First-principles data

According to CHGNet 0.3.0 (machine-learned potential), Ti [Im-3m] has a unit-cell volume (2 atoms) of 34.97 Å³. At the r2SCAN+rVV10 level, GeSSe [P3m1] shows a unit-cell volume of 64.20 Å³ and a number of formula units Z of 1. At the r²SCAN level, triclinic AgMg₂(PO₄)₂ [P1̄] shows a unit-cell volume of 152.0 Å³ and a number of formula units Z of 1. At the Stillinger-Weber (force field) level, HgZnTe2 [R3m] shows a unit-cell volume (hexagonal axes) of 370.6 Å³ and a number of formula units Z of 3. According to GGA-PBEsol, hexagonal TiNi₂Al [P6₃/mmc] has a unit-cell volume (8 atoms) of 103.4 Å³. According to r²SCAN, rhombohedral CePrN₂ [R3̄m] has a unit-cell volume (hexagonal axes, 12 atoms) of 202.8 Å³. At the CHGNet 0.3.0 (machine-learned potential) level, rhombohedral BaVO₂ [R3̄m] (remark: not the ground state) shows a unit-cell volume (hexagonal axes, 12 atoms) of 181.2 Å³. At the r²SCAN level, rhombohedral Ba₄RuO₆ [R3̄c] shows a unit-cell volume (hexagonal axes, Z = 6) of 1149 Å³ and a volume per atom of 17.41 Å³. At the BEEF-vdW level, rhombohedral K₂PdBr₆ [R3̄] shows a unit-cell volume (hexagonal axes) of 900.0 Å³ and a number of formula units Z of 3. At the r²SCAN level, trigonal WPt₃ [P3̄m1] shows a unit-cell volume of 246.4 Å³ and a number of atoms in the cell of 16. At the revTPSS level, HfSiO4 [P-421m] shows a unit-cell volume (12 atoms) of 121.4 Å³. According to r²SCAN, orthorhombic Ac₂Lu₂TeS₅ [Amm2] has a unit-cell volume of 528.8 Å³, a number of formula units Z of 2 and a volume per atom of 26.44 Å³.